Computed values

Task: estimate the r2SCAN with HSE06 band edges result for a Si interstitial in scheelite-type ZrSiO₄ (remark: further charges may be stable).
Answer: transition level (+4/+2) above E_v 4.17 eV, transition level (+4/+2) below E_c 1.81 eV, transition level (+2/0) above E_v 4.74 eV and transition level (+2/0) below E_c 1.24 eV

Q: What does HSE06 give for Ag vacancy in Ag10Si3S11 in P-1 (site 2i at 0.39 0.97 0.3)?
A: The acceptor level (0/−1) above E_v is 0.16 eV and the acceptor level (0/−1) below E_c is 1.85 eV.

Q: What does PBE0 give for La on Zr's site next to N on O's site in HfZrO4 in Pc (an ordered alloy) (remark: La_Zr–N_O(+4) has rearranged away from the named sites; La_Zr–N_O(+4) may not be converged)?
A: The transition level (+4/+2) above E_v is 1.67 eV.

Task: estimate the r2SCAN result for a pair made of C on a lattice site and Pt on a lattice site in diamond cubic Si.
Answer: acceptor level (0/−1) above E_v 0.72 eV

Q: What does r2SCAN with HSE06 band edges give for a N interstitial in Hf₂N₂S in P-3m1?
A: The donor level (+1/0) above E_v is 0.17 eV, the donor level (+1/0) below E_c is 1.59 eV, the acceptor level (0/−1) above E_v is 0.37 eV, the acceptor level (0/−1) below E_c is 1.40 eV, the transition level (−1/−3) above E_v is 1.66 eV and the transition level (−1/−3) below E_c is 0.11 eV.

Q: What does r2SCAN with HSE06 band edges give for a N atom occupying an O lattice site in ordered Mg₀.₅Zn₀.₅O in R-3m?
A: The donor level (+1/0) above E_v is 1.24 eV, the donor level (+1/0) below E_c is 3.23 eV, the acceptor level (0/−1) above E_v is 1.89 eV and the acceptor level (0/−1) below E_c is 2.58 eV.

Q: What does PBE0 give for a pair made of an Al atom occupying a Hf lattice site and an Al atom occupying a Hf lattice site in m-HfO₂?
A: The transition level (0/−2) above E_v is 2.16 eV.

Task: estimate the HSE06 result for Mo on the Se site in Cu₂MoSe₄ in P-42m.
Answer: donor level (+1/0) above E_v 0.50 eV, donor level (+1/0) below E_c 0.85 eV, acceptor level (0/−1) above E_v 1.27 eV and acceptor level (0/−1) below E_c 0.08 eV

Q: What does HSE06 give for a C atom occupying a Sb lattice site in SrMgSbF in P4/nmm?
A: The acceptor level (0/−1) above E_v is 0.99 eV and the acceptor level (0/−1) below E_c is 0.70 eV.

Task: estimate the r2SCAN with HSE06 band edges result for Sb on Sn's site in Ga4SnS7 in Pc.
Answer: donor level (+1/0) above E_v 2.24 eV, donor level (+1/0) below E_c 1.00 eV, acceptor level (0/−1) above E_v 2.26 eV, acceptor level (0/−1) below E_c 0.98 eV, transition level (−1/−3) above E_v 2.51 eV and transition level (−1/−3) below E_c 0.73 eV

Task: estimate the HSE06 result for a vanadium atom occupying a Zr lattice site in Zr₃O₃N₂ in Cm (2a site at (0.67, 0, 0.19)).
Answer: donor level (+1/0) above E_v 1.54 eV, donor level (+1/0) below E_c 2.34 eV, acceptor level (0/−1) above E_v 1.97 eV, acceptor level (0/−1) below E_c 1.91 eV, double acceptor level (−1/−2) above E_v 3.47 eV and double acceptor level (−1/−2) below E_c 0.41 eV

Q: What does HSE06 give for a P atom occupying an O lattice site in tetragonal ZrO₂ (remark: further charges may be stable)?
A: The transition level (+3/+1) above E_v is 3.22 eV, the transition level (+3/+1) below E_c is 2.50 eV, the transition level (+1/−1) above E_v is 3.74 eV and the transition level (+1/−1) below E_c is 1.98 eV.

Task: estimate the r2SCAN with HSE06 band edges result for Zr on Sc's site in rock-salt ScN in Fm-3m (remark: further charges may be stable; Its formation energy is below zero at every Fermi level, so either the crystal takes up this defect in bulk, or a competing phase that would limit it isn't listed).
Answer: donor level (+1/0) above E_v 0.92 eV and donor level (+1/0) below E_c 0.00 eV

Q: What does r2SCAN with HSE06 band edges give for a Zn vacancy in Cd₂ZnO₃ in Imm2 (remark: further charges may be stable)?
A: The transition level (+2/0) above E_v is 0.44 eV, the transition level (+2/0) below E_c is 0.82 eV, the transition level (0/−2) above E_v is 1.20 eV and the transition level (0/−2) below E_c is 0.06 eV.

Q: What does r2SCAN give for a H atom occupying an O site in a-InGaZnO₄ (mean of the individual site values) (remark: the same calculation in HSE06 failed its lab check; a learned potential made the glass; only 1 of 6 sites gave a value)?
A: The transition level (+1/−1) above E_v is 2.50 eV.

Task: estimate the r2SCAN with HSE06 band edges result for a Ge atom occupying a Sb lattice site in half-Heusler VRuSb.
Answer: acceptor level (0/−1) above E_v 0.01 eV and acceptor level (0/−1) below E_c 1.16 eV